Simulation summary

formula	space group	method	DOS at the Fermi level [per eV per atom]
monoclinic Mo2BaH8	Cm	r²SCAN	0.019
tetragonal AuNiNb2	P4/mmm	r²SCAN	0.66
orthorhombic GaNi2Ge2	Pmmn	r²SCAN	0.29
monoclinic Ta2LiH6	C2/m	r²SCAN	0.27
orthorhombic Zn6Ni5	Immm	r²SCAN	0.46
CoRh3	P-6m2	r²SCAN	1.11
orthorhombic ZnRhMg3	Pmmn	r²SCAN	0.39
rhombohedral La4PTe3	R-3m	r²SCAN+rVV10	0.50
monoclinic Sn3PdLa3	C2/m	r²SCAN	0.61
cubic Rh4Cu3YO12	Im-3	r²SCAN+U	0.17
Sc2B3C	Pmm2	r²SCAN	0.22
cubic Ga12RhU4	Im-3m	r²SCAN	0.28